Formula	Symmetry	Case	expt.	Theory	Remark	Result
Cu$_2$HgSiSeS$_3$	#8	-	-	HSE06 + spin-orbit coupling	-	ratio of electrical conductivity to relaxation time at 900 K without doping 0.0013 ×10¹⁸ per Ω m s
I-42d SiO2(110) on I4/mmm Tb2O2Te(101)	-	-	-	r2SCAN+rVV10 with HSE06 band edges	4f levels left out	band offset VBM(SiO$_2$) − VBM(Tb$_2$O$_2$Te) -4.75 eV; band offset CBM(SiO$_2$) − CBM(Tb$_2$O$_2$Te) 1.32 eV
TiVGaC	#164	-	-	r2SCAN	-	interband ε$_2$ averaged over 800–2500 nm 31
SrCaCoF$_7$	#62	-	-	r2SCAN+U	-	mean Bader basin volume V$_{Bader}$ of Sr 16.8 Å3; mean Bader basin volume V$_{Bader}$ of Ca 11.7 Å3; mean Bader basin volume V$_{Bader}$ of Co 7.2 Å3; mean Bader basin volume V$_{Bader}$ of F 15.2 Å3
Ca$_8$Al$_3$ (1$\bar{1}$0)	#2	top layer Ca, then Ca$_2$Al$_2$	-	r2SCAN	-	vacuum work function 3.03 eV
MAB phase Mo$_2$AlB$_2$	-	-	-	r2SCAN	-	interband ε$_2$ averaged over 800–2500 nm 15
GdYAsI2	P3m1	-	-	r2SCAN+rVV10	-	mean atomic volume 32.0 Å³ per atom
Ag$_2$In$_2$Te$_3$Se	#5	-	-	r2SCAN+rVV10	-	Ag-site V$_{zz}$ 1.72 ×10²¹ V/m²; silver electric field gradient (EFG) asymmetry parameter 0.91; In-site V$_{zz}$ 0.71 ×10²¹ V/m²; indium electric field gradient (EFG) asymmetry parameter 0.81; In quadrupolar coupling constant C$_Q$ (absolute value) 13.2 MHz; highest ν$_{NQR}$(In) 2.08 MHz
C$_{22}$H$_{28}$N$_2$O$_6$	#2	-	-	r2SCAN+rVV10	-	energy above the ground-state hull 173 meV/atom; E$_{coh}$ per atom 4.78 eV/atom; D$_{calc}$ 1.39 g/cm³
SrSbSe$_2$F	#129	hole carriers	-	HSE06 + spin-orbit coupling	-	Seebeck coefficient α for a doping density of 1e+18/cm³ at 900 K -13 μV/K; Seebeck coefficient α for a doping density of 1e+20/cm³ at 900 K 82 μV/K
Mn2Fe2Ni3	R3m	at 15 GPa	-	BEEF-vdW	-	magnetic moment per atom 0.46 μB per atom
Ba2MgAg3Bi4	P-4m2	-	-	r2SCAN+rVV10	-	formation enthalpy -0.55 eV/atom
Sr$_5$Zr$_3$F$_{22}$	#18	-	-	r2SCAN	-	refractive index n$_a$ (E ∥ a) 1.577; refractive index for light polarized along the b axis 1.553; refractive index for light polarized along the c axis 1.542
SbP$_5$O$_{14}$	#62	O-site Cl, position 8d, fractional coordinates 0.01, 0.63, 0.16, growth limit with the lowest E$_{form}$ for this defect	-	r2SCAN with HSE06 band edges	-	defect formation energy at the valence band maximum (q = +1) -1.82 eV; defect formation energy at the valence band maximum (q = 0) 2.07 eV; defect formation energy at the valence band maximum (q = -1) 4.69 eV
La$_4$Bi$_2$O$_9$	#1	hole carriers	-	HSE06 + spin-orbit coupling	-	peak thermoelectric power factor per relaxation time at room temperature 7.4 ×10¹⁰ W/(m K² s); peak thermoelectric power factor per relaxation time at 600 K 12 ×10¹⁰ W/(m K² s); peak thermoelectric power factor per relaxation time at 900 K 14 ×10¹⁰ W/(m K² s)
CrTi$_2$O$_5$	#15	-	-	r2SCAN	-	D$_{calc}$ 4.56 g/cm³; decomposition energy (negative if stable) 9 meV/atom; E$_{coh}$ per atom 6.37 eV/atom
RbNiO$_2$	#2	temperature: 300	-	Boltzmann equation in PET-OMat, on a structure that the potential relaxed and DFT didn't	-	direction-averaged lattice thermal conductivity at room temperature from the phonon BTE with a machine-learning interatomic potential 2.95 W/mK; κ$_L$,avg (300 K, isotopically pure, BTE, MLIP) 3.02 W/mK; MLIP-predicted mean relative line width of the phonon modes at room temperature from the Peierls-Boltzmann equation 2.60 %; coherence fraction κ$_C$/κ$_L$ at room temperature (MLIP, BTE) 23.35 %; proportion of heat-carrying phonon scattering due to 4-phonon interactions at room temperature (Peierls-Boltzmann equation, machine-learning force field) 9.4 %; phonon mean free path at which the normalized cumulative κ$_L$ reaches 0.5 (BTE with an MLFF, T = 300 K) 7.0 nm
Cs$_2$UO$_2$Cl$_4$ (caesium uranyl chloride)	#12	-	-	r2SCAN+rVV10	-	root-mean-square displacement of Cs along one axis at 298 K 0.167 Å; root-mean-square displacement of U along one axis at 298 K 0.136 Å; root-mean-square displacement of O along one axis at 298 K 0.184 Å; root-mean-square displacement of Cl along one axis at 298 K 0.173 Å
HgCdSe$_2$	#31	hole carriers	-	HSE06 + spin-orbit coupling	-	Seebeck coefficient α for a doping density of 1e+18/cm³ at room temperature 453 μV/K; Seebeck coefficient α for a doping density of 1e+19/cm³ at room temperature 268 μV/K; Seebeck coefficient α for a doping density of 1e+21/cm³ at room temperature 40 μV/K
Na$_2$BaCrO$_5$	#140	-	-	r2SCAN	the magnetic order is undecided	highest magnetic moment on any atom 0.08 μB; magnetisation μ$_{0M}$ 0.00 T; magnitude of the spin polarisation of the Fermi-level density of states 94 %; FM stabilisation energy against the most favourable competing order 0.0 meV per magnetic atom
Ba$_2$Sr$_5$Sb$_3$O$_2$	#139	-	-	r2SCAN+rVV10	-	stiffness coefficient c$_{11}$ 82.0 GPa; stiffness coefficient c$_{12}$ 34.7 GPa; stiffness coefficient c$_{13}$ 27.7 GPa; stiffness coefficient c$_{33}$ 56.6 GPa; stiffness coefficient c$_{44}$ 22.0 GPa; stiffness coefficient c$_{66}$ 39.5 GPa
AgGaGeSiAs4	I-4	temperature: 300, grain: 50	-	r2SCAN	-	largest eigenvalue of κ$_{lat}$ (r2SCAN, phonon BTE, T = 300 K) 9.97 W/mK; average lattice thermal conductivity κ$_L$ at room temperature without isotope scattering (Boltzmann transport equation, r2SCAN) 9.46 W/mK; τ$_{4ph}$⁻¹/τ$_{tot}$⁻¹ for heat-carrying modes (r2SCAN-BTE, T = 300 K) 12.1 %; phonon mean-free-path at a normalised accumulated thermal conductivity of 0.5 at room temperature (Peierls–Boltzmann equation, r²SCAN) 241.0 nm; κ$_{ph}$,a (300 K, r2SCAN BTE) 9.97 W/mK; κ$_{lat}$,b (300 K, BTE, r2SCAN) 9.97 W/mK
Cs$_2$FeSnBr$_6$	#71	-	-	r2SCAN+U+rVV10	-	electron effective mass along the a axis 1.0 m0; m$_e$* along c 1.2 m0; m$_e$* along b 1.3 m0
LaCeZn$_2$As$_2$O$_2$	#99	-	-	r2SCAN	-	fractional change in magnetic moment per fractional change in volume 0.23; hydrostatic bulk modulus 70.2 GPa
NiCr$_2$O$_4$ (nickel(II) chromite)	#227	-	formation enthalpy -1375.7 kJ/mol, or -2.0369 eV/atom (cubic, 298 K)	B3LYP	-	formation enthalpy -2.19 eV/atom
Hf$_2$PtS$_3$Se$_3$	#156	-	-	optB88-vdW	doubtful: it includes the strain energy of another functional's geometry	formation enthalpy -1.14 eV/atom
Ba$_3$V$_4$Ag$_3$	#65	-	-	r2SCAN	-	D$_{calc}$ 5.74 g/cm³; decomposition energy (negative if stable) 332 meV/atom; E$_{coh}$ per atom 3.17 eV/atom; electronic density of states at the Fermi level N(E$_F$) 0.68 per eV per atom
Mg$_4$ZnCdO$_6$	#12	-	-	PBEsol	-	bulk elastic modulus 158 GPa
Zn$_4$In$_2$Ga$_5$	#12	-	-	r2SCAN	-	density of states at the Fermi energy 0.35 per eV per atom
scheelite-type BaWO4	I41/a	W 4f7/2 core level	-	HSE06	-	BE relative to the VBM 31.68 eV
CsLiNd2S4	Cmcm	-	-	r2SCAN+rVV10 shifted to the HSE06 gap	4f levels left out	calculated optical absorption onset relative to E$_g$ 0.44 eV; direct absorption onset at α = 10 μm⁻¹ 3.51 eV; α$_{dir}$(589 nm) 0.00 per μm; ideal solar cell efficiency for a 0.5 μm thick absorber with direct absorption only 3.5 %
MgMoTeO$_6$ (magnesium tellurite molybdate)	#18	-	-	r2SCAN and r2SCAN+rVV10	-	highest polar LO phonon frequency 986 1/cm